| formula | symmetry | system | functional | remark | result |
|---|---|---|---|---|---|
| Sc$_3$SbS$_2$ | C2/c, #15 | - | r²SCAN | - | formation energy -1.70 eV per atom |
| HfPt$_3$Al | C2/m, #12 | - | r²SCAN | - | states at Fermi level with spin-orbit coupling 0.31 per eV per atom; cohesive energy with spin-orbit coupling 6.05 eV/atom |
| Na3PdCr2S6 | C2/m | - | HSE | - | computed band gap 0.98 eV |
| Y$_3$NiZn$_2$Al$_3$ | P$\bar{6}$2m, #189 | +2% uniaxial strain along [0001] | LAK | - | computed band gap 0.00 eV |
| ScAgAlSn | Pmmm, #47 | on the lattice of ScAgGaSn | r²SCAN | - | lowest optical phonon at the zone centre (negative if imaginary) 62.64 cm⁻¹; electron-phonon coupling constant λ 0.278; electrons' mean free path at 300 K 13.40 nm |
| SrCa$_6$Sn$_3$N$_2$ | Cmmm, #65 | - | r²SCAN | metallic, and in good metals electrons carry most of the heat | bulk over shear modulus 1.25; longitudinal sound speed 5.08 km/s; transverse sound speed 3.16 km/s; mean sound speed 3.49 km/s; Debye temperature 356 K; minimum lattice thermal conductivity 0.75 W/(m K) |
| Lu7YO12 | I212121 | - | r2SCAN shifted to the HSE06 gap | - | onset of direct absorption at 1 per μm 5.41 eV; computed onset above band gap 0.04 eV; onset of direct absorption at 10 per μm 6.55 eV; direct absorption at 589 nm 0.00 per μm; efficiency of an ideal solar cell 0.5 μm thick by direct absorption 0.0 % |
| Zr$_8$Ru$_3$Pd | P4/mmm, #123 | on the lattice of Ti8Ru3Pd | GGA-PBEsol | - | bulk modulus 314 GPa |
| GdRu2Ge2 | I4/mmm | - | GGA-PBEsol | - | resistivity at 300 K (a) 29 μΩ cm; resistivity at 300 K (c) 14 μΩ cm |
| P-4m2 InGaSb2(100) [zincblende (110)] on Pnma YScO3(001), fit 2 | - | - | r2SCAN+rVV10 | - | work of separation 0.766 J/m²; shortest distance across 1.94 Å; interface dipole 1.32 eV |
| wurtzite gallium nitride | - | In$_{\mathrm{Ga}}$-Li$_{\mathrm{Ga}}$ associate | r²SCAN | - | binding energy (positive if they attract) (In_Ga(0) + Li_Ga(+1) → In_Ga–Li_Ga(+1)) 0.05 eV; binding energy (positive if they attract) (In_Ga(0) + Li_Ga(0) → In_Ga–Li_Ga(0)) 0.05 eV; binding energy (positive if they attract) (In_Ga(0) + Li_Ga(-1) → In_Ga–Li_Ga(-1)) 0.04 eV; binding energy (positive if they attract) (In_Ga(0) + Li_Ga(-2) → In_Ga–Li_Ga(-2)) 0.01 eV |
| beta-yttrium fluoride | - | Li$_{\mathrm{i}}$ | DD-RSH-CAM | further charges may be stable | transition level above valence band (+1/0) 11.69 eV; transition level below conduction band (+1/0) 1.86 eV |
| Rb2SiS3 | C2/m | - | r2SCAN+rVV10 shifted to the HSE06 gap | - | refractive index at long wavelengths 1.89; electronic permittivity 3.59; refractive index at 589 nm 1.94; birefringence at long wavelengths 0.088; birefringence at 589 nm 0.102; Abbe number 26 |
| MgV5O12 | P1 | - | r2SCAN+U | - | computed band gap 0.80 eV |
| YPt2ZnAl | I-4m2 | - | r²SCAN | - | states at the Fermi level per eV per atom of its element (Y 4d) 0.64; states at the Fermi level per eV per atom of its element (Pt 5d) 0.20; states at the Fermi level per eV per atom of its element (Zn 3d) 0.011; states at the Fermi level per eV per atom of its element (Al 3p) 0.42 |
| BP(110) [F$\bar{4}$3m] on SiC(110) [F$\bar{4}$3m] | - | - | r2SCAN+rVV10 with HSE06 band edges | - | valence offset (film less substrate) 1.56 eV; conduction offset (film less substrate) 1.29 eV |
| BaPb3O4 | I4mm | on the lattice of SrPb3O4 | HSE | - | lowest optical phonon at the zone centre (negative if imaginary) 56.62 cm⁻¹ |
| ZrMoO4 | I41/amd | (110) surface, 5.3 Å film | HISS | - | surface electron affinity 2.28 eV |
| SrCaBiF$_2$ | I4mm, #107 | - | r²SCAN | - | width of hyperbolic range 2.26 eV; mean interband ε2 from 800 to 2500 nm 0.14 |
| K$_3$NaTl$_2$Cl$_6$ | C2/m, #12 | - | r2SCAN+rVV10 | - | electrons per atom (filled shells, K 3p) 6.0; band centre from the valence band top (filled shells, K 3p) -11.89 eV; electrons per atom (filled shells, Tl 6s) 1.9; band centre from the valence band top (filled shells, Tl 6s) -2.89 eV; electrons per atom (filled shells, Tl 6p) 0.8; electrons per atom (filled shells, Cl 3p) 5.7 |
| YZr$_3$Ir$_2$ | Pmc2$_1$, #26 | - | r²SCAN | - | formation energy -0.78 eV per atom |
| MnAlB$_4$ | P6/mmm, #191 | - | r²SCAN | - | shear modulus 149 GPa; Young's modulus 352 GPa |
| Be$_2$SnGeAs$_4$ | I$\bar{4}$, #82 | negative charge carriers (e⁻) | HSE06 + SOC | - | highest power factor over relaxation time (with a coefficient of at least 100 microvolt per K, 300 K) 9.1 ×10¹⁰ W/(m K² s); highest power factor over relaxation time (with a coefficient of at least 100 microvolt per K, 600 K) 36 ×10¹⁰ W/(m K² s) |
| Cu2MnGaSe4 | I-4 | - | r2SCAN + SOC | - | orbital moments (spins along c, Se) 0.004 μB |